First-principles data

Within PET-OMat-S (machine-learned potential), CdTl2SiSe4 (space group I-42m) is found to have a unit-cell volume (Z = 2) of 457.0 Å³.
Tl₂SnO₃ (space group Cmcm) was studied in r2SCAN, where its unit-cell volume equals 443.8 Å³ and its number of atoms in the cell equals 24.
Within MEAM (force field), Fe₂CoMn₃ (space group P2/m) is found to have a unit-cell volume (Z = 1) of 71.19 Å³ and a volume per atom of 11.87 Å³.
Within r2SCAN, Pt₄CuZnAl₂ (space group R3̄m) is found to have a unit-cell volume (hexagonal axes, Z = 3) of 336.2 Å³ and a volume per atom of 14.01 Å³.
Within r2SCAN+SOC, Ti₃Ir (space group Fm3̄m) is found to have a unit-cell volume of 245.6 Å³, a number of atoms in the cell of 16 and a volume per atom of 15.35 Å³.
Zr₆Ge₂N (space group P3̄1m) was studied in OFR2, where its unit-cell volume (9 atoms) equals 180.8 Å³.
TlPbI₃ (space group Pnma) was studied in PET-MAD-S 1.6 (machine-learned potential), where its unit-cell volume equals 834.5 Å³ and its number of formula units Z equals 4.
BaCuP (space group I4₁md) was studied in r2SCAN, where its unit-cell volume equals 278.0 Å³ and its number of atoms in the cell equals 12.
FeNiB₂ (space group I4̄m2) was studied in PBE, where its unit-cell volume (16 atoms) equals 128.5 Å³ and its volume per atom equals 8.032 Å³.
Within rev-vdW-DF2, TeBr₄ (space group I4₁/amd) is found to have a unit-cell volume (80 atoms) of 2708 Å³ and a volume per atom of 33.85 Å³.
Within r2SCAN+rVV10, SnBr2 (space group Pnma) is found to have a unit-cell volume of 369.7 Å³ and a number of formula units Z of 4.
Within optB86b-vdW, L12 TiAl3 (space group Pm-3m) is found to have a unit-cell volume of 62.33 Å³ and a number of atoms in the cell of 4.
Al₂GaF₉ (space group P3̄m1) was studied in SevenNet-0 (machine-learned potential), where its unit-cell volume (12 atoms) equals 152.1 Å³.
Within BEEF-vdW, B6O (space group R-3m) is found to have a unit-cell volume (hexagonal axes, 42 atoms) of 310.8 Å³.
AgHg₂GaTe₄ (space group I4̄2m) was studied in HSE06+D3, where its unit-cell volume equals 500.8 Å³, its number of atoms in the cell equals 16 and its volume per atom equals 31.30 Å³.
Within PET-OMAD-S+D3(BJ) (machine-learned potential), WSeS (space group C2/m) is found to have a unit-cell volume of 426.7 Å³ and a number of formula units Z of 8.
Within r2SCAN, LuCmO₃ (space group Cmcm) is found to have a unit-cell volume (20 atoms) of 272.6 Å³.
HfCo₄Al₈ (space group I4/mmm) was studied in PBE, where its unit-cell volume (26 atoms) equals 358.3 Å³.
Within r2SCAN, calcite-type ScBO₃ is found to have a unit-cell volume (hexagonal axes, Z = 6) of 300.6 Å³.
Within revTPSS, TiRhCuGa (space group F-43m) is found to have a unit-cell volume (Z = 4) of 217.6 Å³.
Lu₂RhTl (space group P4/mmm) was studied in r2SCAN+rVV10, where its unit-cell volume (4 atoms) equals 86.60 Å³ and its volume per atom equals 21.65 Å³.
Within MACE-MPA-0 (machine-learned potential), Cd₃Zn₃Ga₂ (space group Amm2) is found to have a unit-cell volume of 311.4 Å³ and a number of formula units Z of 2.
Within r2SCAN, MnFe₃B₂ (space group Fdd2) is found to have a unit-cell volume (Z = 8) of 449.3 Å³.
Within LDA, PbVNAs (space group P3m1) is found to have a unit-cell volume (4 atoms) of 70.73 Å³.
ordered Ta₀.₅Nb₀.₅N (space group Pm) was studied in PBE, where its unit-cell volume equals 138.5 Å³, its number of atoms in the cell equals 12 and its volume per atom equals 11.55 Å³.
Within r2SCAN, Fe₃CoB₃ (space group Pnma) is found to have a unit-cell volume (28 atoms) of 238.6 Å³.
Cd₂Bi₂Se₅ (space group P3̄m1) was studied in rev-vdW-DF2, where its unit-cell volume equals 237.4 Å³ and its number of atoms in the cell equals 9.
Within r2SCAN, TaVSi (space group P6̄2m) is found to have a unit-cell volume of 132.0 Å³ and a number of formula units Z of 3.
ordered InSe₀.₅S₀.₅ (space group R3m) was studied in r2SCAN+rVV10, where its unit-cell volume (hexagonal axes) equals 334.7 Å³ and its number of atoms in the cell equals 12.
LuRh3In2 (space group P-3m1) was studied in r2SCAN, where its unit-cell volume (Z = 1) equals 102.1 Å³.
Y₂Ag₃ (space group I4/mmm) was studied in r2SCAN+D3(BJ)-ATM+SOC, where its unit-cell volume (10 atoms) equals 220.1 Å³ and its volume per atom equals 22.01 Å³.
Ba₁₀LaVO₁₃ (space group P4mm) was studied in r2SCAN+U, where its unit-cell volume equals 486.0 Å³ and its number of formula units Z equals 1.